First-principles data

When Cr4 La11 N20 Th1 [P4] is calculated with PBEsol, the unit cell volume is 514.4 Å³ and the number of formula units Z is 1.

We ran r2SCAN+U on As2 Co1 O6 [P-31m] and found that its volume of the unit cell (Z = 1) is 89.46 Å³.

When Co1 Fe1 Pd2 [Fm-3m] is calculated with PBEsol, the volume of the unit cell is 210.2 Å³ and the number of formula units Z is 4.

We ran r2SCAN+rVV10 on H4 O4 Pb1 [Cc] and found that its unit cell volume (Z = 4) is 324.4 Å³.

When Ba1 Pt2 Zn3 [P6/mmm] is calculated with HSE06, the unit cell volume is 119.0 Å³ and the number of formula units Z is 1.

When As2 C1 N1 V4 [P-3m1] is calculated with r2SCAN, the volume of the unit cell is 93.65 Å³, the number of formula units Z is 1 and the volume per atom is 11.71 Å³.

When ordered InSbTe0.5S2.5 [Cm] is calculated with r2SCAN+D3(BJ), the unit-cell volume (20 atoms) is 502.4 Å³ and the volume per atom is 25.12 Å³.

We ran PBEsol on CuSbSn [R-3m] and found that its cell volume V (hexagonal axes, Z = 6) is 403.4 Å³.

When half-Heusler LiGaSi is calculated with PET-OMat-S+D3(BJ) (machine-learned potential), the volume of the conventional unit cell (Z = 4) is 192.8 Å³.

When S1 Se3 Ti1 W1 [P3m1] is calculated with GFN1-xTB (tight binding), the cell volume V (6 atoms) is 109.1 Å³.

When fluorite-type CoSi2 [Fm-3m] is calculated with PBE, the volume of the unit cell (12 atoms) is 154.0 Å³ and the volume per atom is 12.83 Å³.

We ran r2SCAN+D3(BJ) on Nb1 Se6 W2 [Cm] and found that its unit cell volume is 375.5 Å³ and its number of atoms in the cell is 18.

We ran SevenNet-0+D3(BJ) (machine-learned potential) on CdZnSe2 [P3m1] and found that its volume of the conventional unit cell is 102.4 Å³ and its number of formula units Z is 1.

We ran PBEsol on ZrGeO4 [R-3m] and found that its conventional cell volume (hexagonal axes) is 920.6 Å³, its number of atoms in the cell is 36 and its volume per atom is 25.57 Å³.

We ran r2SCAN on Ti8O13 [R-3] and found that its unit cell volume (hexagonal axes) is 722.0 Å³ and its number of formula units Z is 3.

We ran r2SCAN on B12 K1 Y1 [Fm-3m] and found that its unit cell volume is 570.6 Å³ and its number of atoms in the cell is 56.

When PdTe [P42/m] is calculated with PET-OMat-S (machine-learned potential), the unit cell volume is 397.8 Å³ and the number of formula units Z is 8.

We ran r2SCAN on Co3 Fe9 Ni4 [Pm-3m] and found that its unit cell volume is 183.8 Å³ and its number of atoms in the cell is 16.

When Cr2 Ge1 Si1 Y1 [I4mm] is calculated with PET-OMat-S (machine-learned potential) (remark: not the ground state), the volume of the conventional unit cell is 164.9 Å³ and the number of formula units Z is 2.

We ran HISS on SrMgCu2Zn2 [P-3m1] and found that its unit cell volume is 120.9 Å³ and its number of atoms in the cell is 6.

When Au2ClI [R-3m] is calculated with LDA, the cell volume (hexagonal axes) is 267.0 Å³ and the number of formula units Z is 3.

When C36H34N4O4 [P-1] is calculated with r2SCAN+rVV10, the unit cell volume (78 atoms) is 698.1 Å³ and the volume per atom is 8.950 Å³.

We ran LDA on ordered Sn0.5Ge0.5O2 [Pmmm] and found that its unit cell volume (12 atoms) is 125.4 Å³.

We ran r2SCAN+rVV10 on Li1 Nd2 O6 Ru1 [P21/c] and found that its unit cell volume (20 atoms) is 236.8 Å³.

We ran rev-vdW-DF2 on Nb2 S3 Se1 [P3m1] and found that its volume of the unit cell is 120.3 Å³ and its number of formula units Z is 1.

We ran PET-OMat-S (machine-learned potential) on Rb2CuSbCl6 [P-3m1] and found that its volume of the conventional unit cell (Z = 1) is 295.4 Å³.

We ran GFN1-xTB (tight binding) on C5 Si4 Ta1 [P3m1] and found that its volume of the conventional unit cell (Z = 1) is 118.0 Å³.

We ran PBE on Al2 Cd1 Cu1 [P-3m1] and found that its unit-cell volume is 76.03 Å³ and its number of atoms in the cell is 4.

When As1 Bi1 La2 [R-3m] is calculated with MACE-MPA-0 (machine-learned potential), the unit-cell volume (hexagonal axes) is 397.1 Å³, the number of atoms in the cell is 12 and the volume per atom is 33.09 Å³.

We ran r2SCAN+U on KNp4O12 [C2/m] and found that its cell volume is 593.3 Å³ and its number of atoms in the cell is 34.

When La1 Li1 O6 Ti2 [R3] is calculated with PBEsol, the unit cell volume (hexagonal axes, 30 atoms) is 337.2 Å³ and the volume per atom is 11.24 Å³.

We ran MACE-MPA-0+D3(BJ) (machine-learned potential) on ZrTi3S8 [Cmmm] and found that its conventional cell volume is 474.1 Å³ and its number of atoms in the cell is 24.